When Nb3ZrSi2Sn2 (P-6m2) is calculated with PET-OMat-S (machine-learned potential) (remark: without LO-TO splitting), the highest optical phonon frequency at Γ is 418 cm⁻¹. We ran r²SCAN+U on BaV4O9 (P2/c) and found that its energy above the ground-state hull is 7 meV per atom and its density is 4.79 g/cc. We ran HSE06 + SOC on electron transport in Bi2MgHfO6 (R3) and found that its Seebeck coefficient at room temperature and a carrier concentration of 1e+18 cm⁻³ is -548 uV/K, its Seebeck coefficient at room temperature and a carrier concentration of 1e+19 cm⁻³ is -351 uV/K, its Seebeck coefficient at room temperature and a carrier concentration of 1e+20 cm⁻³ is -167 uV/K and its Seebeck coefficient at room temperature and a carrier concentration of 1e+21 cm⁻³ is -46 uV/K. We ran r²SCAN+rVV10 on MgGaBi (Pnma) and found that its theoretical Eg is 0.00 eV.